When ZrPtSi in Pnma is calculated with DFT (PBEsol), the total spin moment per formula unit is 0.00 μB.
We ran r2SCAN meta-GGA on LiZn₂Ta₂F₁₅ in P2/c, No. 13 and found that its total spin moment per formula unit is 0.00 μB.
When FePO₄-II is calculated with HSE06 hybrid DFT, the total spin moment per formula unit is 0.00 μB.
We ran DFT (PBEsol) on MnFeGe in P6₃/mmc, No. 194 (remark: other calculations of this phase find no net moment) and found that its total spin moment per formula unit is 2.71 μB.
When La₂Th in I4/mmm, No. 139 is calculated with r2SCAN+rVV10, the total spin moment per formula unit is 0.00 μB.
We ran r2SCAN meta-GGA on Sc₂CuC₂ in I4/mmm, No. 139 and found that its total spin moment per formula unit is 0.00 μB.
When TmNi₄In in F4̄3m, No. 216 is calculated with r2SCAN meta-GGA (remark: 4f moments left out), the total spin moment per formula unit is 0.00 μB.
When Ag₂Co₂TeO₆ in C2/m, No. 12 is calculated with r2SCAN+rVV10 (remark: another spin order may be lower), the total spin moment per formula unit is 6.00 μB.